Simulation summary

With r²SCAN, we obtain for CaMgNi<sub>4</sub> in F-43m, no. 216 a vibrational contribution to the entropy at 50 K of 10.2 J/(mol K), a vibrational contribution to the entropy at 100 K of 48.6 J/(mol K), a vibrational contribution to the entropy at 200 K of 124.2 J/(mol K), a vibrational contribution to the entropy at 298 K of 178.2 J/(mol K), a vibrational contribution to the entropy at 600 K of 278.4 J/(mol K) and a vibrational contribution to the entropy at 1000 K of 354.0 J/(mol K).
Calculations on FeSn2(CN)6 in P-3 with r2SCAN+rVV10 yield a vibrational contribution to the entropy at 50 K of 33 J/(mol K), a vibrational contribution to the entropy at 100 K of 96 J/(mol K), a vibrational contribution to the entropy at 200 K of 212 J/(mol K), a vibrational contribution to the entropy at 298 K of 306 J/(mol K), a vibrational contribution to the entropy at 600 K of 507 J/(mol K) and a vibrational contribution to the entropy at 1000 K of 675 J/(mol K).
With r²SCAN, we obtain for LaSc<sub>3</sub>S<sub>6</sub> in P2<sub>1</sub>/m, no. 11 a vibrational contribution to the entropy at 50 K of 17 J/(mol K), a vibrational contribution to the entropy at 100 K of 73 J/(mol K), a vibrational contribution to the entropy at 200 K of 189 J/(mol K), a vibrational contribution to the entropy at 298 K of 276 J/(mol K), a vibrational contribution to the entropy at 600 K of 441 J/(mol K) and a vibrational contribution to the entropy at 1000 K of 567 J/(mol K).
Calculations on Sr<sub>4</sub>OI<sub>6</sub> in P6<sub>3</sub>mc, no. 186 with r2SCAN+rVV10 yield a vibrational contribution to the entropy at 50 K of 107 J/(mol K), a vibrational contribution to the entropy at 100 K of 240 J/(mol K), a vibrational contribution to the entropy at 200 K of 407 J/(mol K), a vibrational contribution to the entropy at 298 K of 512 J/(mol K), a vibrational contribution to the entropy at 600 K of 701 J/(mol K) and a vibrational contribution to the entropy at 1000 K of 839 J/(mol K).